Calculated properties

hcp scandium by rev-vdW-DF2 => unit-cell volume 47.78 Å³, number of atoms in the cell 2
MgZn6Ge4TeO18 (P3) by PBEsol => cell volume (30 atoms) 304.8 Å³
TlSbF4 (C2) by r2SCAN => volume of the conventional unit cell 233.8 Å³, number of atoms in the cell 12, volume per atom 19.48 Å³
Ti4MoWAl6 (C2/m) by EAM (force field) => unit cell volume 418.2 Å³, number of formula units Z 2
zircon-type titanium orthosilicate by r2SCAN => cell volume 233.1 Å³, number of formula units Z 4, volume per atom 9.711 Å³
GaAl3N3P (Cm) by HSE06 => unit cell volume (Z = 2) 205.0 Å³, volume per atom 12.81 Å³
CrSnF7 (P4/mbm) by r²SCAN+U+rVV10 => unit cell volume (Z = 2) 223.6 Å³, volume per atom 12.42 Å³
C15 HfCo2 by AM05 => unit cell volume (Z = 8) 309.1 Å³
C10H2F4O2Se (P-1) by rVV10 => cell volume V 446.1 Å³, number of atoms in the cell 38
BaSrZnB2O6 (Cm) by PBEsol => unit cell volume 262.4 Å³, number of atoms in the cell 22
Ta4ReWMnCr (Pmm2) by PET-OMat-S (machine-learned potential) => volume of the conventional unit cell (Z = 3) 378.1 Å³, volume per atom 15.75 Å³
Rb2NaRhCl6 (P-3m1) by PET-OMat-S (machine-learned potential) => cell volume (10 atoms) 301.9 Å³
NbWSi4 (P21/m) by MACE-MPA-0 (machine-learned potential) => volume of the unit cell (Z = 2) 167.7 Å³
In2B2P3Sb (R3m) by TM => cell volume (hexagonal axes) 472.5 Å³, number of formula units Z 3
ordered YHf1.5Ti0.5Rh3 (I4mm) by PET-OMat-S (machine-learned potential) => volume of the unit cell 434.3 Å³, number of atoms in the cell 24, volume per atom 18.09 Å³
bcc iron (Im-3m) by PBE => conventional cell volume 22.97 Å³, number of atoms in the cell 2